Simulation summary

## hcp Zn
vdW-DF3-opt2 results
second-order elastic constant C66: 69.4 GPa
experimental value: C66 = 63.6 GPa (hexagonal, single crystal, 298 K)